Simulation summary

Within DFT (r2SCAN), Sc2RuAl (space group P4/mmm) is found to have a scandium 3d density of states at the Fermi energy per eV per scandium atom of 0.41, a ruthenium 4d density of states at the Fermi energy per eV per ruthenium atom of 0.26 and an aluminum 3p density of states at the Fermi energy per eV per aluminum atom of 0.28.